{"formula": "Fe2CuGe2 on α-Ga2O3(0001)", "xc": "DFT (r2SCAN)", "interface energy E_int [J/m2]": 1.51}
{"formula": "AuB", "sg": "P-3m1", "xc": "hybrid DFT (HSE06)", "calculated band gap [eV]": 0.00}
{"formula": "SrSbSe2F", "sg": "P4/nmm", "xc": "HSE06 + SOC", "intrinsic charge-carrier density (ni, 300 K) [per cm³]": 3.4e+18, "intrinsic charge-carrier density (ni, 600 K) [per cm³]": 1.4e+19, "intrinsic charge-carrier density (ni, 900 K) [per cm³]": 3.1e+19}
{"formula": "Ce2GeCl2", "sg": "P-3m1", "case": "pressure: 2 GPa", "xc": "rev-vdW-DF2", "V/N [Å³/atom]": 26.2}
{"formula": "MgCoSn2V3(PO4)6", "sg": "P1", "xc": "r²SCAN+U", "volume magnetization μ0M [T]": 0.049}
{"formula": "lanthanum rhodate (110) covered by trititanium aluminide (0001)", "xc": "r²SCAN+rVV10 with HSE06 band edges", "remark": "this method failed a lab check: a barrier's change between two metals on one substrate", "n-type SBH [eV]": 0.29, "p-type SBH [eV]": 1.85}
{"formula": "AlPo", "sg": "P6_3/mmc", "xc": "r²SCAN shifted to the HSE06 gap + SOC", "calculated offset of the absorption onset above the band gap [eV]": 0.52, "lowest photon energy with direct absorption coefficient α_dir ≥ 10 μm⁻¹ [eV]": 2.30, "direct optical absorption coefficient α at λ = 589 nm [per μm]": 5.0, "maximum theoretical PV efficiency for a 0.5-micrometer-thick absorber (direct absorption only) [%]": 17.4}
{"formula": "wurtzite MgS", "sg": "P63mc", "xc": "DFT (r2SCAN)", "high-frequency dielectric constant": 3.76, "lowest optical phonon frequency at Γ [cm-1]": 93, "highest Γ-point phonon frequency including LO–TO splitting [cm-1]": 436, "mean infrared-active phonon frequency [cm-1]": 332, "expt.": "MgS (rock-salt, Fm-3m): electronic permittivity = 5.11"}
{"formula": "β-ZrSi", "sg": "Cmcm", "xc": "isotropic Eliashberg theory in r²SCAN", "isotropic Migdal–Eliashberg critical temperature [K]": 0.0}
{"formula": "NaVSi2O6", "sg": "C2/c", "xc": "r²SCAN+U", "hole mass parallel to the c-axis [m_e]": 7.5}
{"formula": "CsErSiS4", "sg": "P2_12_12_1", "xc": "r²SCAN+rVV10", "energy separation ΔE to the next valence band [eV]": 0.00}
{"formula": "SrAs3(11-1) surface", "sg": "C2/m", "case": "As termination above As and Sr", "xc": "r²SCAN+rVV10", "surface energy σ [J/m2]": 0.86}
{"formula": "CuGa15As15At(110) surface", "sg": "Cm", "xc": "DFT (r2SCAN)", "surface energy σ [J/m2]": 0.49}
{"formula": "Y3Al11", "sg": "Immm", "xc": "DFT (r2SCAN)", "G [GPa]": 41.5, "elastic modulus (E) [GPa]": 106, "Poisson's ratio σ": 0.28, "crystallographic density Dx [g/cm3]": 3.46, "K [GPa]": 81.4, "A^U": 0.34}
{"formula": "NbMoAl6", "sg": "P4/mmm", "case": "uniaxial [001] strain of -3%", "xc": "DFT (r2SCAN)", "calculated band gap [eV]": 0.00}
{"formula": "Ba5Sb4", "sg": "Cmce", "case": "(100) surface, ending in Sb over 2 Ba, from the bulk band edges", "xc": "r²SCAN+rVV10", "surface electron affinity χ [eV]": 3.86}
{"formula": "monoclinic HfO2", "sg": "P21/c", "case": "C on O's site next to W on Hf's site", "xc": "hybrid DFT (HSE06)", "remark": "C_O–W_Hf can rearrange into a lower defect", "(2+/0) transition level above the valence band [eV]": 2.24, "(2+/0) transition level below the conduction band [eV]": 3.45, "acceptor ionization energy (0/-) [eV]": 4.20, "(0/-) acceptor level below the conduction band [eV]": 1.49, "(-/2-) double acceptor level above the valence band [eV]": 4.99, "(-/2-) double acceptor level below the conduction band [eV]": 0.70}
{"formula": "NbV2MoTe8", "sg": "Pmm2", "xc": "r²SCAN+rVV10", "total magnetic moment per atom [Bohr magnetons per atom]": 0.10}
{"formula": "C27H34N6RuSi3", "sg": "R3", "xc": "r²SCAN+rVV10", "shortest H–C bond length [Å]": 1.08, "shortest N–C bond length [Å]": 1.34, "C–C nearest-neighbor distance [Å]": 1.38, "shortest H–Ru bond length [Å]": 1.56, "shortest N–Si bond length [Å]": 1.83}
{"formula": "RbNbO(SO4)2", "sg": "Pnma", "xc": "r²SCAN shifted to the HSE06 gap", "refractive index na at 589 nm": 1.68, "b-axis refractive index at 589 nm": 1.70, "refractive index n in the crystallographic c direction at λ = 589 nm": 1.73}
{"formula": "RhPt3Ge2", "sg": "Pmc2_1", "xc": "DFT (r2SCAN)", "volume-specific absorption cross-section σ_abs/V of a small sphere in H₂O (400–700 nm) [μm²/μm³]": 13, "volume-specific absorption cross-section σ_abs/V of a small sphere in H₂O (700–1350 nm) [μm²/μm³]": 4.4}
{"formula": "Ti4N3", "sg": "I4/mmm", "xc": "DFT (r2SCAN)", "ΔEf [eV atom⁻¹]": -1.73}
{"formula": "Mg2Cd3STe4(100) surface", "sg": "Imm2", "case": "9.0-Å-thick slab", "xc": "HSEsol", "surface electron affinity χ [eV]": 3.53}
{"formula": "Ba2OsO6", "sg": "P-3m1", "xc": "DFT (PBEsol)", "V/N [Å³/atom]": 13.9}